Computed values

TaCdAg in P4/nmm
functional: r²SCAN-L
volume: 18.7 Å³/atom